DFT results

formula; symmetry; case; functional; remark; result
GaAlTe3; No. 9; -; r2SCAN+rVV10; -; "energy liberated on incorporation of O2 9.60 eV per molecule; first-step gravimetric O2 capacity 3.3 %"
SnTe5(0 1 0) surface; No. 10; -; r2SCAN+rVV10; -; surface energy γ 0.41 J m-2
KInH; No. 166; -; r2SCAN+rVV10; -; "absorptive part of the interband relative permittivity at 3 eV 5.9; absorptive part of the interband relative permittivity at 5 eV 7.0"
C14H16F2O2; P-1; -; r2SCAN+rVV10; -; calculated minimum direct energy gap 4.43 eV
CdTi2C; R3m; -; PET-OMat-S (machine-learned potential); -; "elastic stiffness constant C44 34.22 GPa; polycrystalline Poisson's ratio ν (Hill average) 0.278; longitudinal wave velocity of the polycrystalline aggregate 5.611 km s⁻¹; speed of sound (shear waves, polycrystal) 3.113 km s⁻¹; Debye temperature Θ_D from the average sound velocity 416.6 K"
Ir2Pt; No. 164; -; DFT-r2SCAN; -; "free-carrier plasma energy without interband screening 8.42 eV; smallest eigenvalue of the unscreened plasma frequency tensor 7.78 eV; −ε_1/ε_2 at 633 nm 0.96; absorptance averaged over the solar spectrum in the opaque limit 19 %; daylight transmission at 10 nm thickness 12 %; energy width ΔE of the hyperbolic window 0.00 eV"
LiAgGa2Se4; No. 121; -; DFT-PBEsol; doubtful; "mean electronic dielectric constant ε_∞ 7.691; long-wavelength index of refraction (isotropic average) 2.773"
Mn2RhN; No. 166; -; DFT-r2SCAN; -; bulk resistivity times mean free path along the axis where the product is largest 14.6 ×10⁻¹⁶ Ω m²
Ta2NbW3Mo6; No. 71; -; DFT-r2SCAN; -; ΔE_f -0.13 eV atom⁻¹
alpha-Li2O; -; V_Li, optimal growth conditions for forming the defect; r2SCAN with HSE06 band edges; further charges may be stable; defect formation energy at mid-gap -0.66 eV
Sr2CuGa3Al4; P-4m2; -; DFT-r2SCAN; -; "principal EFG component V_zz at the Sr site -1.97 ×10²¹ V/m²; EFG asymmetry (Sr) 0.63; Sr quadrupolar coupling magnitude 14.5 MHz; highest zero-field quadrupole resonance frequency of the Sr nuclei 2.33 MHz; principal EFG component V_zz at the Cu site -2.95 ×10²¹ V/m²; EFG asymmetry (Cu) 0.00"
Fm-3m RbCl(110) on I-42d CuAlS2(110); -; -; r2SCAN+rVV10; -; "work per unit area to separate the interface into two free surfaces 0.47 J m-2; shortest distance across the interface 2.20 Å; interface dipole Δ -1.56 eV"